Calculated properties

Compound; Space group; System; Theory; Remark; Result; experiment
Sr2PtAg3; Cm; -; r2SCAN; -; "Sr 4d PDOS at E_F (states/eV/Sr atom) 0.35; Pt 5d PDOS at E_F (states/eV/Pt atom) 0.19; Ag 4d PDOS at E_F (states/eV/Ag atom) 0.029"; -
Zr₄Ni₃Rh; Pmm2, #25; -; r2SCAN; -; "shear modulus of elasticity 33.4 GPa; Young modulus 93.4 GPa; Poisson's ratio σ 0.40; volumetric mass density 7.87 g/cm³; K 151 GPa; A^U 4.3"; -
BaNi2Rh; R-3m; -; r2SCAN; -; "spectral width of the hyperbolic regime 0.00 eV; absorptive part ε_2 of the interband dielectric function averaged from 800 to 2500 nm 40"; -
BaNb2O4; Pbcm; Ba vacancy, in the growth that favours it most; r²SCAN with HSE06 band edges; further charges may be stable; E_form at the VBM (q = -2) 0.18 eV; -
MgCo₄Ge₆; I-42m, #121; (001) facet, 4.3 Å film; PBEsol+DMFT; -; "maximum PM-phase persistent d-shell moment 0.300 Bohr magnetons; highest instantaneous on-site magnetic moment of the d electrons 1.385 Bohr magnetons; m*/m_band 1.425"; -
orthorhombic lanthanum scandate; Pnma, #62; at 600 K; r2SCAN; -; "κ_lat (a axis) 2.5 W/m·K; lattice thermal conductivity along the b axis 2.7 W/m·K; phonon thermal conductivity parallel to c 2.9 W/m·K"; -
Ba₄N₂HCl; R-3m, #166; -; r2SCAN; -; "softest optical mode frequency at q = 0 (negative if unstable) 25.62 1/cm; mean electronic dielectric constant ε_∞ 5.278; long-wavelength index of refraction (isotropic average) 2.297"; -
La₃Ru₂Al₃; C2/m, #12; -; r2SCAN; -; "average Bader volume per La atom 23.8 Å³; average Bader volume per Ru atom 26.6 Å³; average Bader volume per Al atom 22.2 Å³"; -
C14H18Ag2Br4N2; P21/c; -; r²SCAN+rVV10; -; "second-order elastic constant C11 13.2 GPa; second-order elastic constant C12 13.2 GPa; second-order elastic constant C13 11.1 GPa; second-order elastic constant C22 20.3 GPa; second-order elastic constant C23 12.5 GPa; second-order elastic constant C33 18.3 GPa"; -
ordered Ba₀.₅Ca₀.₅F; R-3m, #166; -; PET-MAD-S 1.6 (machine-learned potential); -; formation energy -3.12 eV per atom; -
PtRhF₆; P-1, #2; -; r2SCAN; -; size of the spin moment per platinum atom with spin-orbit interaction included 0.51 Bohr magnetons; -
BaBi₂F₁₂; P1, #1; -; r²SCAN and r²SCAN+rVV10; signs depend on the cell's orientation; "ionic contribution to the electro-optic coefficient r33 -3.62 pm/V; ionic contribution to the electro-optic coefficient r13 -3.28 pm/V; ionic contribution to the electro-optic coefficient r23 -2.53 pm/V; ionic contribution to the electro-optic coefficient r12 2.58 pm/V; ionic contribution to the electro-optic coefficient r11 2.16 pm/V; ionic contribution to the electro-optic coefficient r51 -1.37 pm/V"; -
strontium trisulfide (SrS₃); P-42₁m, #113; -; r2SCAN; -; effective mass of electrons 0.89 m_0; -
titanium monoselenide (TiSe); P6₃/mmc, #194; -1% uniaxial strain along [0001]; rMS-RPBEl; -; "DOS near E_F (about ±0.2 eV) 0.573 states/eV per atom; average band velocity magnitude at E_F 2.486 10⁵ m/s; strain energy per atom 1.029 meV per atom; stress along the uniaxial loading direction (positive for tension) -1.882 GPa"; -
palladium iodate (Pd(IO₃)₂); Pbca, #61; palladium-site neodymium; r²SCAN+rVV10 with HSE06 band edges; "further charges may be stable; 4f levels left out"; "(1+/0) defect level above the top of the valence band 2.05 eV; donor ionization energy (1+/0) 0.80 eV"; -
Ca₆ZrS₈; Fm-3m, #225; -; HSE06; -; calculated band gap E_g 3.08 eV; -
LiHfIrSi; F-43m, #216; -; HSE06; -; calculated band gap E_g 2.46 eV; -
RbCd₂ScBr₈; C2/m, #12; -; r²SCAN+rVV10; -; "conduction-band density-of-states effective mass 1.7 m_0; N_c at room temperature 5.7e+19 cm⁻³; gap to the next-higher conduction band 0.39 eV; effective mass of holes 4.0 m_0; m_h* (DOS) 3.9 m_0; valence band effective density of states N_v at room temperature 2e+20 cm⁻³"; -
YMg₇Zn₅; Imm2, #44; -; r2SCAN; -; "imaginary dielectric function ε_2 (interband only) at 3 eV 9.8; imaginary dielectric function ε_2 (interband only) at 5 eV 2.4"; -
Pm-3m TlCl(100) on Pm-3m SrTiO3(100); -; -; r²SCAN+rVV10; -; "ideal work of separation (W_sep) 0.575 J/m²; closest atomic contact across the interface 2.71 Å; interface dipole potential step ΔV -0.914 eV"; -
cubic Cu₃TaSe₄(110)/cubic MgAl₂O₄(110) interface; -; -; r²SCAN+rVV10; -; closest atomic contact across the interface 2.03 Å; -
rock-salt CsBr; Fm-3m; -; r2SCAN; -; "lattice parameter a 7.318 Å; volumetric mass density 3.607 g/cm³; mean distance to the closest neighbouring atom 3.659 Å; mean bond length at the Cs site for 6-fold coordination 3.659 Å"; "a = 7.23 Å (β, rock-salt); CsBr (cubic, Pm-3m): density 4400 kg/m³, or 4.4 g/cm³ (298 K)"
TlPaVO5; C2/c; -; r2SCAN; -; "energy above hull (E_hull) 90 meV per atom; cohesive energy per atom 6.19 eV per atom; volumetric mass density 6.86 g/cm³; ΔE_f with SOC -2.766 eV per atom"; -
Pd₂Sb; Cmc2₁, #36; -; r²SCAN with spin–orbit coupling; The undoped crystal's own electrons and holes change the coefficient by 10 μV/K or more up to 10²¹ per cm³ at 300 K, up to 10²¹ at 600 K and up to 10²¹ at 900 K, and the second set's often at heavier doping and lower temperature too. Those values, of which some even have their sign reversed, hang on the overlap, and on giving electrons and holes the same relaxation time. HSE06 gives these bands no gap; "undoped c-axis Seebeck coefficient at room temperature -9 μV/K; undoped c-axis Seebeck coefficient at 600 K -8 μV/K; undoped c-axis Seebeck coefficient at 900 K -2 μV/K"; -
SrCa₂Mg₂; P4/mbm, #127; -; r2SCAN; -; "magnitude of e²qQ/h at the Ca site 1.22 MHz; highest zero-field quadrupole resonance frequency of the Ca nuclei 0.248 MHz; main component V_zz of the EFG tensor at Mg 0.65 ×10²¹ V/m²; EFG asymmetry parameter η at the Mg site 0.92; magnitude of e²qQ/h at the Mg site 3.12 MHz; highest zero-field quadrupole resonance frequency of the Mg nuclei 0.836 MHz"; -
NaAu₃TiS₄; P-43m, #215; -; PBEsol+DMFT; -; "maximum PM-phase persistent d-shell moment 0.000 Bohr magnetons; highest instantaneous on-site magnetic moment of the d electrons 1.527 Bohr magnetons"; -
purpurite (manganic phosphate); -; -; r²SCAN+U; -; E(VB) − E(VB−1) in the spin channel of the valence-band maximum 0.05 eV; -
carbon (C); Fd-3m, #227; lithium interstitial, in the growth that favours it most; r²SCAN with HSE06 band edges; further charges may be stable; defect formation energy at mid-gap 6.92 eV; -
CaCuF₅; C2/c, #15; -; r2SCAN; -; "minimum Cu–F interatomic distance 1.84 Å; minimum Ca–F interatomic distance 2.20 Å"; -
Ag2CuInS4; Ama2; -; N12; doubtful: it includes the strain energy of another functional's geometry; formation energy -0.10 eV per atom; -
LaRu2P2; I4/mmm; -; r2SCAN; -; "absolute ratio of negative- to positive-Grüneisen mode contributions to thermal expansion at room temperature, calculated with r²SCAN 4 %; mean linear thermal expansion coefficient at room temperature within the full quasi-harmonic approximation (r2SCAN) 8.6 10⁻⁶/K"; -
Sr₃Au₆Zn₃AlGa₂; F222, #22; -; PBEsol; -; volume per atom 21.0 Å³/atom; -